First-principles data

YRb₂P₂S₇ in C2; r²SCAN+rVV10; main component Vzz of the EFG tensor at Y -5.52 ×10²¹ V/m²; asymmetry parameter η of the Y EFG tensor 0.26
brannerite-type Ti₂PuO₆; r²SCAN; unsigned on-site spin magnetic moment (Pu, w/ SOC) 3.43 μB; net spin moment with SOC 3.86 μB per formula unit
Pd₃Cs₂S₄ in Fmmm, conduction electrons; r²SCAN+SOC; peak relaxation-time-normalized power factor at 300 K 25 ×10¹⁰ W/(m K² s); peak relaxation-time-normalized power factor at 600 K 37 ×10¹⁰ W/(m K² s); peak relaxation-time-normalized power factor at 900 K 39 ×10¹⁰ W/(m K² s)
BaZnSb2 in Pnma; r²SCAN+rVV10; Ba 5d contribution to N(EF) in states per eV per Ba atom 0.11; Zn 3d contribution to N(EF) in states per eV per Zn atom 0.001; Sb 5s contribution to N(EF) in states per eV per Sb atom 0.002; Sb 5p contribution to N(EF) in states per eV per Sb atom 0.078